DFT results

Tl2Mg3Cl8 (space group C2/m) / DFT-HSE06 / calculated VBM–CBM gap: 5.12 eV